C3H8CuN2O4 [P21/c]
functional: r2SCAN+rVV10 shifted to the HSE06 gap
n(0): 1.67
high-frequency dielectric constant: 2.77
refractive index at 589 nm: 1.69
long-wavelength refractive-index anisotropy: 0.119
optical birefringence at 589 nm: 0.125
Abbe number (ν_d): 33

a-Ge34S30Te23Sb13
functional: r2SCAN+rVV10
remark: a learned potential made the glass
mass density ρ_m: 4.70 g cm⁻³

ZnCuZr [P-62m]
functional: r2SCAN meta-GGA
PDOS(E_F) of zirconium 4d orbitals per eV per atom of Zr: 1.46
PDOS(E_F) of copper 3d orbitals per eV per atom of Cu: 0.16
PDOS(E_F) of zinc 3d orbitals per eV per atom of Zn: 0.014

α-Ti [P63/mmc], +1.8% shear strain between [0001] and [11-20]
functional: HSE06 hybrid DFT
average DOS within approximately ±0.2 eV of the Fermi level: 0.569 states/eV per atom
average electron speed at the Fermi level: 4.193 10⁵ m/s
E_strain: 1.285 meV/atom
tangential stress: 1.278 GPa

NpLiNaS3 [P21/m]
functional: r2SCAN meta-GGA
maximum spin moment within an atomic sphere: 2.87 μ_B

ZnV2O6 [Pbcn], at 600 K
functional: r2SCAN meta-GGA
phonon frequency below which 50% of the heat is carried for a grain size of 100 nm: 81 cm^-1
phonon frequency below which 90% of the heat is carried for a grain size of 100 nm: 418 cm^-1

Zn2AgLa [Cmcm]
functional: r2SCAN meta-GGA
N(E_F): 0.61 per eV per atom

Pd9Co2Mn [P4/mmm]
functional: r2SCAN meta-GGA
B_0: 172 GPa

Al2CuAgSe4 [I-42m]
functional: r2SCAN meta-GGA
piezoelectric stress coefficient e_33 maximized over crystal orientation: 0.06 C/m2
maximum d_33 over all directions: 0.9 pC/N
largest piezoelectric shear constant d: 2.4 pC/N
absolute hydrostatic piezoelectric constant d_h: 0.0 pC/N
longitudinal g_max: 11.9 mV m/N
maximum thickness-mode electromechanical coupling coefficient k_t²: 0.0 %

Mo6WNb [P4/mmm]
functional: PET-OMat-S (machine-learned potential)
average volume per atom: 16.1 Å³/atom

AgAlSnSe4 [Imma]
functional: vdW-DF-cx
remark: doubtful: the gap is so narrow that the bands may be crossed or inverted
calculated energy band gap: 0.03 eV
lab value: AgAlSnSe4 (tetragonal): band gap 1.85 eV

bixbyite Y2O3, zirconium incorporated on the yttrium sublattice adjacent to calcium incorporated on the yttrium sublattice
functional: HSE06 hybrid DFT
E_b for (Ca_Y–Zr_Y)^+ formed from Ca_Y^0 + Zr_Y^+ (positive = bound): 0.17 eV
E_b for (Ca_Y–Zr_Y)^0 formed from Ca_Y^- + Zr_Y^+ (positive = bound): 0.37 eV
E_b for (Ca_Y–Zr_Y)^- formed from Ca_Y^- + Zr_Y^0 (positive = bound): 0.07 eV
E_b for (Ca_Y–Zr_Y)^2- formed from Ca_Y^- + Zr_Y^- (positive = bound): -0.18 eV